## triclinic C8H24Ge2InP (P-1)
r2SCAN+rVV10 results
effective mass of conduction electrons along a direction inclined 14° to the reciprocal lattice vector a*: 0.48 mₑ
electron effective mass at 20° from [111]: 0.51 mₑ
conduction-band effective mass at 19° from the normal to the (001) plane: 0.59 mₑ

## NiSi(010) film on Si(001) substrate, La on the Ni site at the interface, 1.69×10¹⁴ atoms/cm²
r²SCAN results
remark: another sort of site lies lower; a lone dopant may differ; an idealized interface; this method failed its lab check
energy change on moving the impurity from the main interface site to the Ni site in the second atomic layer of NiSi: 0.00 eV
energy change on moving the impurity from the main interface site to the Si site in the first atomic layer of NiSi: -0.04 eV
energy change on moving the impurity from the main interface site to the Si site in the second atomic layer of NiSi: -0.16 eV
energy on the Ni site in the third NiSi atomic layer relative to the main interface site: 1.37 eV
ΔE (substituting for Ni in bulk NiSi, relative to the main interface site): 3.02 eV
ΔE (substituting for Si in bulk NiSi, relative to the main interface site): 2.30 eV

## triclinic Fe4Al3 (P1)
r²SCAN results
mean energy for a set of vacant lattice sites: 0.90 eV

## tetragonal ordered VCoSi0.5Ge0.5 (P-4m2)
WC results
remark: doubtful: it includes the strain energy of another functional's geometry
alloy formation enthalpy from the F-43m parent compounds VCoGe and VCoSi: 0.559 meV per atom

## hexagonal Mn2Ge (P63/mmc)
r²SCAN results
B0: 87 GPa

## rhombohedral Sc4Pd2CuAl (R-3m)
r²SCAN results
single-crystal elastic constant C11: 160 GPa
single-crystal elastic constant C12: 85.8 GPa
single-crystal elastic constant C13: 67.3 GPa
single-crystal elastic constant C33: 171 GPa
single-crystal elastic constant C44: 38.9 GPa
single-crystal elastic constant C14: -8.1 GPa

## monoclinic Cu2CdGeTe2Se2 (C2), CB electrons
r2SCAN + SOC results
remark: The undoped crystal's own electrons and holes change the coefficient by 10 μV/K or more up to 10¹⁹ per cm³ at 600 K and up to 10¹⁹ at 900 K, and the second set's often at heavier doping and lower temperature too. Those values hang on the gap, and on giving electrons and holes the same relaxation time. r2SCAN usually makes a gap too narrow. HSE06 gives these bands a gap of 0.69 eV
S at carrier concentration 1e+18 cm⁻³ and T = 600 K: -160 μV/K
S at carrier concentration 1e+19 cm⁻³ and T = 600 K: -201 μV/K
S at carrier concentration 1e+20 cm⁻³ and T = 600 K: -115 μV/K

## monoclinic Zn2MoO4(SeO3) (P21)
r²SCAN results
highest longitudinal piezoelectric constant e: 0.39 C m⁻²
maximum longitudinal piezoelectric strain coefficient: 10.2 pC/N
highest shear-mode piezoelectric charge coefficient: 11.6 pC/N
absolute value of the hydrostatic piezoelectric charge coefficient: 6.1 pC/N
maximum g33 over all directions: 125 mV m/N
highest electromechanical coupling constant K² (thickness mode): 3.5 %

## PbSnO3 (I4/m), (130) surface
r²SCAN results
surface energy: 0.40 J m-2

## orthorhombic BiMg2O2(PO4) (Pnma), nitrogen on the oxygen site (NO), Wyckoff 4c, x = 0.26, y = 0.25, z = 0.31, in the chemical potential limit that most favors the defect
r2SCAN with HSE06 band edges results
formation energy (charge +1, Fermi level at VBM): 2.63 eV
formation energy (charge 0, Fermi level at VBM): 3.66 eV
formation energy (charge -1, Fermi level at VBM): 5.97 eV

## orthorhombic Mn5Co (Cmmm)
GGA-PBEsol results
remark: doubtful
wavenumber of the lowest-lying optical phonon at the Brillouin zone centre (negative if imaginary): 164.5 cm^-1

## CaZn3O4 (R-3m)
HSE results
calculated VBM–CBM gap: 3.30 eV

## tetragonal IrCo2Ni (I4/mmm)
PET-OMat-S (machine-learned potential) results
B0: 123 GPa

## monoclinic K2TeOF4 (C2/c)
r2SCAN+rVV10 results
density ρ: 3.60 g/cm³
E_coh: 3.84 eV per atom

## monoclinic GdRuO4 (C2/c), for T = 300 K
r²SCAN results
lattice thermal conductivity κL: 7.6 W/(m K)
isotope-pure lattice thermal conductivity (LTC): 7.7 W/(m K)
lattice thermal conductivity including grain-boundary scattering (100 nm grains): 4.8 W/(m K)
lattice thermal diffusivity: 2.9 mm²/s
heat capacity at constant volume (Cv): 2.61 MJ/(m³ K)
anharmonic linewidth/frequency (heat-capacity-weighted, %): 1.5

## pseudowollastonite-type strontium metasilicate, strontium vacancy (VSr), 4c site (0.25, 0.25, 0)
r2SCAN with HSE06 band edges results
remark: further charges may be stable
charge-state transition level (-/2-) referenced to the VBM: 2.43 eV
charge-state transition level (-/2-) under the CBM: 3.99 eV

## Rb2U3O8(TeO3)2 (P-1)
r²SCAN results
E_f: -2.56 eV per atom

## amorphous 42.1Al2O3–23.1Y2O3–34.7SiO2 (mol%)
r2SCAN+rVV10 results
remark: a learned potential made the glass
Cahill-Pohl lower limit to the thermal conductivity at 300 K: 1.2 W/(m K)
Cahill minimum lattice thermal conductivity κ_min at high temperature: 1.4 W/(m K)
longitudinal acoustic velocity: 6.54 km s⁻¹
vT: 3.45 km s⁻¹

## CdZnTe2 (P3m1)
r2SCAN+rVV10 results
remark: without LO-TO splitting
highest optical phonon frequency at Γ: 176 cm^-1

## cubic MnRh2Se4 (Fd-3m), for T = 600 K
r²SCAN results
cubic anharmonic force as a percentage of the harmonic force at classical thermal displacements: 23
four-phonon percentage of the total scattering rate of heat-carrying phonons: 8
percentage of lattice thermal conductivity from wave-like tunnelling: 4

## tetragonal CoPdPt2 (P4/mmm)
r²SCAN results
N(EF) including spin-orbit coupling: 0.86 per eV per atom

## monoclinic AuRhSe4 (P2/m)
r²SCAN results
single-crystal elastic constant C44: 41.7 GPa
single-crystal elastic constant C55: 25.3 GPa
single-crystal elastic constant C66: 42.1 GPa
single-crystal elastic constant C15: 2.9 GPa
single-crystal elastic constant C25: -17.3 GPa
single-crystal elastic constant C35: -9.2 GPa

## trigonal CsKUCl6 (P-31c)
r2SCAN+U results
energy above the hull (EAH): 29 meV per atom
density ρ: 2.84 g/cm³

## cubic CaLa2O4 (Fd-3m)
SevenNet-0 (machine-learned potential) results
B0: 92 GPa